First-principles data

Q: What does PET-OMAD-S (machine-learned potential) give for hexagonal PTa in P6̄m2?
A: The lowest optical phonon at the zone centre (negative if imaginary) is 364.2 cm⁻¹, the mean linear thermal expansion coefficient at 300 K is 6.199 10⁻⁶/K, the mean Grüneisen parameter at 300 K is 1.522, the heat capacity at constant pressure at 300 K is 43.78 J/(mol K) and the entropy at 298.15 K is 50.18 J/(mol K).

Task: estimate the PBEsol, harmonic result for rhombohedral Al₂LiO₆Sb in R3.
Answer: ratio of the lowest phonon gap's upper edge to its lower (1 if there is no gap) by PBEsol 1, zero-point energy by PBEsol 81.4 meV per atom, vibrational entropy at 298 K by PBEsol 133 J/(mol K) and harmonic heat capacity at 298 K by PBEsol 172 J/(mol K)

Q: What does DFT (PBEsol) give for AlB2-type B₂Sc?
A: The lowest optical phonon at the zone centre (negative if imaginary) is 427.5 cm⁻¹, the mean linear thermal expansion coefficient at 300 K is 5.653 10⁻⁶/K, the thermal expansion coefficient across the c axis at 300 K is 4.312 10⁻⁶/K, the thermal expansion coefficient along the c axis at 300 K is 8.336 10⁻⁶/K, the mean Grüneisen parameter at 300 K is 1.240 and the heat capacity at constant pressure at 300 K is 48.87 J/(mol K).
Measurements on B2Sc (P6/mmm) find a linear thermal expansion coefficient of 7.1 10⁻⁶/K (293 to 873 K, average over directions) and a linear thermal expansion coefficient of 7.6 10⁻⁶/K (AlB2 type, along c, 293 to 873 K, X-ray diffraction).

Q: What does PET-OMAD-S (machine-learned potential) give for hexagonal NNaSn in P6₃mc?
A: The lowest optical phonon at the zone centre (negative if imaginary) is 43.63 cm⁻¹, the mean linear thermal expansion coefficient at 300 K is 15.74 10⁻⁶/K, the thermal expansion coefficient across the c axis at 300 K is 8.089 10⁻⁶/K, the thermal expansion coefficient along the c axis at 300 K is 31.04 10⁻⁶/K, the mean Grüneisen parameter at 300 K is 1.230 and the heat capacity at constant pressure at 300 K is 65.61 J/(mol K).